DFT results

According to r²SCAN+rVV10, the (110) surface of Rb4Zr6CCl18 (C2/m) (ending in Rb over Cl and Cl) has a computed gap at face of 1.39 eV.